First-principles data

Crystal, Space group, Method, Result
In7Bi5, Cm, r2SCAN+rVV10, convex hull distance ΔE_hull 78 meV per atom; E_coh 2.56 eV atom⁻¹; N(EF) 0.44 per eV per atom; unenhanced Sommerfeld coefficient γ 12.4 mJ/(mol K²); volumetric mass density 8.60 g/cm3; formation energy with SOC 0.050 eV atom⁻¹
MgHf2Ti3N6 (magnesium hafnium titanium nitride), "C2/m, No. 12", r2SCAN, convex hull distance ΔE_hull 41 meV per atom; E_coh 6.59 eV atom⁻¹; N(EF) 0.27 per eV per atom; unenhanced Sommerfeld coefficient γ 7.7 mJ/(mol K²); volumetric mass density 8.16 g/cm3; formation energy with SOC -1.817 eV atom⁻¹
Ta2W3Mo2, R-3m, PBEsol+DMFT, electronic specific-heat coefficient γ 6.776 mJ/(mol K²)
La3Y12Sc intermetallic, "P4/mmm, No. 123", r2SCAN, convex hull distance ΔE_hull 41 meV per atom; E_coh 4.04 eV atom⁻¹; N(EF) 0.77 per eV per atom; unenhanced Sommerfeld coefficient γ 29.1 mJ/(mol K²); volumetric mass density 4.68 g/cm3
Nb2Al intermetallic, "I4/mmm, No. 139", PBEsol+DMFT, electronic specific-heat coefficient γ 9.756 mJ/(mol K²)
Zr2PdCu3Al2 intermetallic, "P3m1, No. 156", r2SCAN, convex hull distance ΔE_hull 24 meV per atom; E_coh 4.79 eV atom⁻¹; N(EF) 0.32 per eV per atom; unenhanced Sommerfeld coefficient γ 6.16 mJ/(mol K²); volumetric mass density 7.02 g/cm3
Ag2MnAlSe4 (silver manganese aluminum selenide), "I-4, No. 82", r2SCAN+rVV10, convex hull distance ΔE_hull 58 meV per atom; E_coh 3.61 eV atom⁻¹; N(EF) 0.41 per eV per atom; unenhanced Sommerfeld coefficient γ 7.76 mJ/(mol K²); volumetric mass density 5.19 g/cm3
GaAl5P3As3, "Pmm2, No. 25", PBEsol, minimum optical phonon frequency ω_min at the Γ point (imaginary modes negative) 70.47 cm^-1; mean linear expansion coefficient α at 300 K 3.375 ×10⁻⁶ K⁻¹; mode-averaged Grüneisen parameter at T = 300 K 0.482; isobaric heat capacity at 300 K 259.3 J/(mol K); third-law entropy at 298.15 K 308.4 J/(mol K)
NiAl (Ni → Zn substitution at 1 of 10 Ni sites), -, r2SCAN, volume change on formation from the elements -10.72 %; energy of formation ΔEf -0.6057 eV/atom; signed distance to the convex hull of competing phases (negative if stable) 0.0313 eV/atom
SrPd2Ag intermetallic, "R-3m, No. 166", r2SCAN, convex hull distance ΔE_hull 1 meV per atom; E_coh 3.72 eV atom⁻¹; N(EF) 0.30 per eV per atom; unenhanced Sommerfeld coefficient γ 2.84 mJ/(mol K²); volumetric mass density 8.38 g/cm3
Sr2Pt3ZnGa4 intermetallic, "P-4m2, No. 115", r2SCAN, convex hull distance ΔE_hull 13 meV per atom; E_coh 4.16 eV atom⁻¹; N(EF) 0.46 per eV per atom; unenhanced Sommerfeld coefficient γ 10.8 mJ/(mol K²); volumetric mass density 9.23 g/cm3; formation energy with SOC -0.792 eV atom⁻¹
ZrPt2Zn2 intermetallic, "P21/m, No. 11", r2SCAN, convex hull distance ΔE_hull 26 meV per atom; E_coh 4.79 eV atom⁻¹; N(EF) 0.33 per eV per atom; unenhanced Sommerfeld coefficient γ 3.95 mJ/(mol K²); volumetric mass density 12.83 g/cm3; formation energy with SOC -0.777 eV atom⁻¹